{"formula": "Ti2Ta2CN3", "sg": "Pm, No. 6", "xc": "PBEsol", "unit cell volume [Å³]": 82.34, "number of formula units Z": 1}
{"formula": "Cu3CrF12", "sg": "P21/c", "xc": "r2SCAN+U", "unit cell volume (Z = 2) [Å³]": 363.8, "volume per atom [Å³]": 11.37}
{"formula": "ZrScLaBaO6", "sg": "Pc, No. 7", "xc": "r2SCAN", "unit cell volume [Å³]": 281.4, "number of formula units Z": 2}
{"formula": "GaZr2N", "sg": "C2/m, No. 12", "xc": "SevenNet-0 (machine-learned potential)", "unit cell volume (8 atoms) [Å³]": 132.2, "volume per atom [Å³]": 16.52}
{"formula": "Sr2CeO4 (distrontium cerate)", "sg": "Pbam, No. 55", "xc": "r2SCAN", "unit cell volume (14 atoms) [Å³]": 228.8}
{"formula": "AlIn3P2As2", "sg": "Pmm2, No. 25", "xc": "PBE", "unit cell volume [Å³]": 210.9, "number of formula units Z": 1}
{"formula": "fcc gold", "xc": "PBE", "unit cell volume [Å³]": 72.78, "number of atoms in the cell": 4, "volume per atom [Å³]": 18.20}
{"formula": "CaCdBi2", "sg": "P4/nmm", "xc": "r2SCAN+rVV10", "unit cell volume (Z = 2) [Å³]": 230.2}
{"formula": "SnTe (tin telluride)", "sg": "P6_3/mmc, No. 194", "xc": "PBEsol", "unit cell volume (Z = 2) [Å³]": 126.1}
{"formula": "InZnAg2", "sg": "I4/mmm, No. 139", "xc": "PBEsol", "unit cell volume (8 atoms) [Å³]": 138.3}
{"formula": "NaCl-type gallium telluride", "xc": "BEEF-vdW", "unit cell volume (8 atoms) [Å³]": 215.0}
{"formula": "TlCu2NbS4", "sg": "Ama2", "xc": "r2SCAN+SOC", "unit cell volume [Å³]": 750.4, "number of atoms in the cell": 32}